{"formula": "Mg₁₄CuZn intermetallic", "sg": "P-6m2", "xc": "r²SCAN", "energy above hull [meV/atom]": 62, "cohesive energy [eV/atom]": 1.81, "states at Fermi level [per eV per atom]": 0.35, "unenhanced Sommerfeld coefficient [mJ/(mol K²)]": 13.3, "density [g/cm³]": 2.34}
{"formula": "Y2Rh3PdIn2", "sg": "P3m1", "xc": "r²SCAN", "energy above hull [meV/atom]": 89, "cohesive energy [eV/atom]": 4.92, "states at Fermi level [per eV per atom]": 0.54, "unenhanced Sommerfeld coefficient [mJ/(mol K²)]": 10.24, "density [g/cm³]": 8.74}
{"formula": "manganese chromium selenide MnCrSe₄", "sg": "C2/m", "xc": "r²SCAN+rVV10", "energy above hull [meV/atom]": 3, "cohesive energy [eV/atom]": 3.69, "states at Fermi level [per eV per atom]": 0.32, "unenhanced Sommerfeld coefficient [mJ/(mol K²)]": 4.50, "density [g/cm³]": 5.69}
{"formula": "tantalum niobium carbide Ta₄NbC₄", "sg": "I4/m", "xc": "r²SCAN", "energy above hull [meV/atom]": 11, "cohesive energy [eV/atom]": 8.34, "states at Fermi level [per eV per atom]": 0.33, "unenhanced Sommerfeld coefficient [mJ/(mol K²)]": 7.11, "density [g/cm³]": 13.12, "formation energy with spin-orbit coupling [eV/atom]": -0.700}